We ran r2SCAN+rVV10 on P63/mmc Ti2AlN(0001) on P42/mcm AgTaF6(001) (remark: this method failed a lab check: work of separation) and found that its separation work is 1.84 J/m².

We ran r2SCAN+rVV10 on hexagonal Nb2AlC (0001) covered by cubic CoSi2 (111) and found that its separation work is 4.47 J/m², its shortest distance across the interface is 2.43 Å and its ΔΦ (CoSi2 relative to Nb2AlC) is 0.405 eV.

When cubic LaAlO3 (110) covered by cubic CeO2 (110) is calculated with r2SCAN+rVV10, the separation work is 1.42 J/m², the shortest distance across the interface is 2.27 Å and the interface dipole potential step ΔV is -1.78 eV.

We ran r2SCAN+rVV10 on tetragonal MgF2 (110) covered by orthorhombic RuSb2 (010) and found that its separation work is 0.275 J/m², its shortest distance across the interface is 2.41 Å and its interface dipole potential step ΔV is 0.184 eV.

We ran r2SCAN+rVV10 on rhombohedral RbLaO2 (0001) covered by fluorite-type DyH2 (111) (remark: this method failed a lab check: work of separation) and found that its separation work is 0.19 J/m².

When tetragonal AlInP2 (112) [zincblende (110)] covered by cubic ScN (100) is calculated with r2SCAN+rVV10, the separation work is 0.71 J/m², the shortest distance across the interface is 1.95 Å and the interface dipole potential step ΔV is -1.81 eV.

We ran r2SCAN+rVV10 on orthorhombic Pt3Ge2 (001) covered by fcc Pt (100), lattice match 2 and found that its separation work is 3.53 J/m², its shortest distance across the interface is 2.41 Å and its ΔΦ (Pt relative to Pt3Ge2) is 0.882 eV.

We ran r2SCAN+rVV10 on hexagonal Pt2Ge (11-21) covered by hexagonal WC (11-20) and found that its separation work is 4.07 J/m², its shortest distance across the interface is 2.01 Å and its ΔΦ (WC relative to Pt2Ge) is -0.593 eV.

When hexagonal MoN (10-10) covered by body-centered tetragonal In (101), lattice match 3 is calculated with r2SCAN+rVV10, the separation work is 1.52 J/m², the shortest distance across the interface is 2.24 Å and the ΔΦ (In relative to MoN) is -0.428 eV.

We ran r2SCAN+rVV10 on monoclinic NdCuS2 (001) covered by tetragonal CuGaS2 (101) and found that its separation work is 0.769 J/m², its shortest distance across the interface is 2.18 Å and its interface dipole potential step ΔV is 0.413 eV.

We ran r2SCAN+rVV10 on cubic ZnS (110) covered by orthorhombic Sb2S3 (100) and found that its separation work is 0.30 J/m², its shortest distance across the interface is 2.52 Å and its interface dipole potential step ΔV is -0.77 eV.

When P-1 HfZrO4(101) [baddeleyite (-101)] on P21/c HfO2(10-1) is calculated with r2SCAN+rVV10, the separation work is 3.73 J/m², the shortest distance across the interface is 2.04 Å and the interface dipole potential step ΔV is 0.02 eV.

We ran r2SCAN+rVV10 on Cmm2 V2MoO8(010) on R-3m LaCuO2(01-12) and found that its separation work is 1.59 J/m², its shortest distance across the interface is 1.86 Å and its interface dipole potential step ΔV is 2.57 eV.

We ran r2SCAN+rVV10 on Pnnm Zr2Se(100) on Pm-3m Sr3SnO(110) and found that its separation work is 0.72 J/m², its shortest distance across the interface is 2.91 Å and its ΔΦ (Zr2Se relative to Sr3SnO) is 2.08 eV.

We ran r2SCAN+rVV10 on orthorhombic La3TaO7 (001) covered by cubic CdTe (110) and found that its separation work is 0.462 J/m², its shortest distance across the interface is 2.16 Å and its interface dipole potential step ΔV is 1.34 eV.

We ran r2SCAN+rVV10 on orthorhombic ZnGeN2 (100) covered by orthorhombic ZnSiN2 (100) and found that its separation work is 4.22 J/m², its shortest distance across the interface is 1.75 Å and its interface dipole potential step ΔV is -0.0953 eV.

When tetragonal K2MgH4 (001) covered by cubic CaS (100) is calculated with r2SCAN+rVV10, the separation work is 0.630 J/m², the shortest distance across the interface is 2.76 Å and the interface dipole potential step ΔV is 1.52 eV.

When trigonal Ta2C (01-11) covered by hexagonal WN (10-10) is calculated with r2SCAN+rVV10, the separation work is 3.43 J/m², the shortest distance across the interface is 2.05 Å and the ΔΦ (WN relative to Ta2C) is 0.629 eV.

When rhombohedral AlF3 (10-14) covered by cubic GaAs (110) is calculated with r2SCAN+rVV10, the separation work is 0.57 J/m², the shortest distance across the interface is 2.06 Å and the interface dipole potential step ΔV is -1.57 eV.

We ran r2SCAN+rVV10 on P63/mmc Mg(0001) on P63/mmc GaSe(0001) (remark: this method failed a lab check: work of separation) and found that its separation work is 0.237 J/m².

We ran r2SCAN+rVV10 on hexagonal Mg (10-11) covered by tetragonal PdHg (101) and found that its separation work is 2.16 J/m², its shortest distance across the interface is 2.53 Å and its ΔΦ (PdHg relative to Mg) is 0.996 eV.

We ran r2SCAN+rVV10 on Fm-3m MgS(100) on C2/m Ga2O3(100) and found that its separation work is 0.475 J/m², its shortest distance across the interface is 2.24 Å and its interface dipole potential step ΔV is -0.238 eV.

When β-BaB2O4 (11-20) covered by NaCl-type HoAs (100) is calculated with r2SCAN+rVV10 (remark: this method failed a lab check: work of separation), the separation work is 0.771 J/m².

When cubic LaMg (100) covered by orthorhombic AuSn4 (010) is calculated with r2SCAN+rVV10, the separation work is 2.47 J/m², the shortest distance across the interface is 2.75 Å and the ΔΦ (AuSn4 relative to LaMg) is 1.61 eV.

We ran r2SCAN+rVV10 on a Ni (111)/Y2O3 (110) stack (remark: this method failed a lab check: a work of adhesion's change between two substrates) and found that its ideal work of separation (W_sep) is 1.53 J/m², its interfacial work of adhesion (bounded above by 2γ of the metal) is 1.53 J/m² and its contact angle θ is 112 °.

When tetragonal AlGaAs2 (100) [zincblende (110)] covered by cubic BN (110), lattice match 2 is calculated with r2SCAN+rVV10, the separation work is 0.242 J/m², the shortest distance across the interface is 3.18 Å and the interface dipole potential step ΔV is -0.0303 eV.

We ran r2SCAN+rVV10 on cubic CuI (110) covered by cubic InAs (110) and found that its separation work is 0.881 J/m², its shortest distance across the interface is 2.31 Å and its interface dipole potential step ΔV is 0.00542 eV.

We ran r2SCAN+rVV10 on tetragonal ZnP2 (001) covered by cubic GaP (110) and found that its separation work is 0.581 J/m², its shortest distance across the interface is 2.27 Å and its interface dipole potential step ΔV is 0.288 eV.

We ran r2SCAN+rVV10 on Fm-3m VH2(111) on R-3m Pt2Te3(0001) and found that its separation work is 0.650 J/m², its shortest distance across the interface is 2.37 Å and its ΔΦ (VH2 relative to Pt2Te3) is -0.127 eV.

We ran r2SCAN+rVV10 on Fm-3m Au(111) on Cmce BaB2Se6(001) (remark: this method failed a lab check: work of separation) and found that its separation work is 0.57 J/m².

When P41212 TeO2(110) on Fm-3m PbSe(111) is calculated with r2SCAN+rVV10, the separation work is 0.69 J/m², the shortest distance across the interface is 2.33 Å and the interface dipole potential step ΔV is -0.16 eV.

We ran r2SCAN+rVV10 on monoclinic Lu2WO6 (100) covered by orthorhombic perovskite NaMgF3 (010) and found that its separation work is 1.10 J/m², its shortest distance across the interface is 2.11 Å and its interface dipole potential step ΔV is -0.62 eV.